Within r²SCAN+U, CaLaMnNbO6 (space group P2_1) is found to have a total magnetic moment of 0.00 μB per formula unit.
Within DFT-PBE, tin(II) sulfide (SnS) (space group I4_1md) is found to have a magnetic moment of 0.00 μB per formula unit.
Within r²SCAN+rVV10, BaHgSnTe4 (space group Fdd2) is found to have a magnetic moment of 0.00 μB per formula unit.
Within DFT (LDA), Mn5MoSi2 (space group P-4m2) is found to have a magnetic moment of 0.00 μB per formula unit.
Within r²SCAN+rVV10, KCeUS4 (space group Imma) is found to have a magnetic moment of 2.00 μB/formula unit.
VFeO3 (space group R3c) was studied in r²SCAN+rVV10 (remark: other calculations of this phase find no net moment), where its total magnetic moment equals 5.91 μB/formula unit.
GaV2O4 (space group I41/amd) was studied in DFT-r2SCAN, where its total magnetic moment equals 0.00 μB/formula unit.
Sc3HfN4 (space group C2/m) was studied in DFT-r2SCAN, where its total magnetic moment per formula unit equals 0.00 μB.
ZrFeAl (space group Imma) was studied in DFT-r2SCAN, where its M_tot per f.u. equals 1.40 μB.
bismuth diselenide (BiSe2) (space group C2/m) was studied in HSE06+D3, where its net moment per formula unit equals 0.00 μB.
SrCaFeNbO6 (space group F-43m) was studied in DFT-PBEsol (remark: other calculations of this phase find no net moment), where its magnetic moment equals 1.0 μB per formula unit.
Within DFT-r2SCAN, Na4FeO3 (space group Cm) is found to have a magnetic moment of 0.00 μB/formula unit.
ZrNiSi2 (space group Cmcm) was studied in DFT-r2SCAN, where its total magnetization equals 0.00 μB per formula unit.
HfBe2 (space group P6/mmm) was studied in DFT-r2SCAN, where its magnetic moment equals 0.00 μB per formula unit.
Within AM05, Pb2HfRuO6 (space group P4/mmm) (remark: another spin order may be lower) is found to have a total spin moment per formula unit of 1.55 μB.
Within DFT-r2SCAN, LuSc(BO3)2 (space group R-3) is found to have a total magnetic moment of 0.00 μB/formula unit.